Computed values

crystal  symmetry  theory  result
HfGeTiSiO8  I-4m2  PET-MAD-S 1.6 (machine-learned potential)  unit-cell volume 260.0 Å³; number of formula units Z 2
CrWS6  #129  PBEsol  unit-cell volume (Z = 2) 436.0 Å³; volume per atom 27.25 Å³
palladium diphosphide  #15  PBE  unit-cell volume (Z = 4) 205.2 Å³
CdLi2SiSe3Te  #8  PBEsol  unit-cell volume 399.4 Å³; number of formula units Z 2; volume per atom 24.96 Å³